1. Ga2AlP3 (I-4m2): MACE-MPA-0 (machine-learned potential) volume of the unit cell (Z = 2) 250.1 Å³
2. Y6P2SbAs3 (Cm): DFT-PBEsol conventional cell volume (24 atoms) 573.5 Å³, volume per atom 23.90 Å³
3. Nb4Ti3Ba8O24 (P-3m1): r2SCANh cell volume V (39 atoms) 532.0 Å³
4. ordered MgZnSn0.5Si0.5O4 (Imm2): DFT-PBE volume of the conventional unit cell 305.4 Å³, number of atoms in the cell 28, volume per atom 10.91 Å³
5. Pt3NiSr2Ge4 (P-4m2): hybrid DFT (HSE06) conventional cell volume (10 atoms) 192.0 Å³
6. ZrLa2MgO6 (R-3): DFT (LDA) unit cell volume (hexagonal axes) 382.5 Å³, number of formula units Z 3, volume per atom 12.75 Å³
7. wurtzite GaAs (P63mc): r2SCAN0 unit cell volume 89.32 Å³, number of formula units Z 2
8. Hf3Ge3N8 (R3): SevenNet-0 (machine-learned potential) cell volume (hexagonal axes) 574.7 Å³, number of atoms in the cell 42